Computed values

Crystal, Space group, Case, Method, Calculated electronic band gap [eV]
GeSiB5, Cm, -, DD-RSH-CAM with spin-orbit coupling, 2.01
Ba2Fe2LiN3, C2/c, -, hybrid DFT (HSE06), 1.49
AgScY2, P4mm, on the lattice of Y2ScZn, hybrid DFT (HSE06), 0.00
Na2PaSc2Se6, C2/m, -, hybrid DFT (HSE06), 1.72